compound; symmetry; method; result
orthorhombic B6H10; Cmc21; r2SCAN+rVV10; "m*h,b 2.6 m₀; hole effective mass along [100] 4.0 m₀; hole mass parallel to the c-axis 5.9 m₀"
triclinic BaCo2(AsO4)2; P-1; r2SCAN+U; "hole effective mass mh* at 19° from the (100) normal 6.0 m₀; hole effective mass at 19° from the b axis 21 m₀"
monoclinic NaAg(CN)2; C2/c; DFT-r2SCAN; "m*h,b 1.3 m₀; hole effective mass along [100] 1.5 m₀"
monoclinic Li2Fe2NpO6; C2/m; r2SCAN+U; hole mass parallel to the c-axis 4.6 m₀